DFT results

PET-OMat-S (machine-learned potential) predicts that Mo$_{4}$ZrN$_{4}$ (I4/m) has a unit cell volume of 201.1 Å³ and a number of formula units Z of 2.

PBEsol gives LaPtSi2 (R-3m) a unit cell volume (hexagonal axes, Z = 3) of 231.4 Å³ and a volume per atom of 19.28 Å³.

PBEsol gives Zr$_{2}$Cr$_{2}$CN$_{3}$ (Imm2) a unit cell volume (16 atoms) of 165.6 Å³.

PW91 gives NaCuCl$_{2}$ (P4/mmm) a unit cell volume of 78.09 Å³, a number of formula units Z of 1 and a volume per atom of 19.52 Å³.